Simulation summary

| crystal | space group | system | lab value | functional | result |
|---|---|---|---|---|---|
| Tl4CuInTe4 | I222 | - | - | r2SCAN+rVV10 | volume per atom 33.5 A^3/atom |
| Th3O4Br4 | No. 12 | - | - | r2SCAN, of the electrons alone, at long wavelengths | n 1.909; birefringence magnitude 0.104 |
| AlSb | - | at 4 GPa | AlSb (F-43m) at ambient pressure: bulk modulus 58.17 GPa | PET-OMAD-S (machine-learned potential) | compression modulus 66 GPa |
| RbRuF6 | R-3 | - | - | r2SCAN+rVV10 | ρ 4.19 g/cm^3; cohesive energy per atom 4.02 eV atom⁻¹ |
| RuHoBa2O6 | No. 225 | - | - | r2SCAN | heat of formation -2.78 eV atom⁻¹ |
| ZnPtLi2 | No. 123 | - | - | SevenNet-l3i5 (machine-learned potential) | volume per atom 14.5 A^3/atom |
| ordered TlI0.5Br0.5 | No. 166 | - | - | r2SCAN+rVV10 | theoretical min. direct gap 2.27 eV |
| Si | - | - | electron mobility 0.15 m²/(V s) (300 K, pure), hole mobility 500 cm²/(V s) (low-field) | PBEsol on HSE06 bands+SOC | 300 K electron mobility averaged over x, y and z 1478 cm²/(V s); orientation-averaged mobility of holes at 300 K 554.6 cm²/(V s) |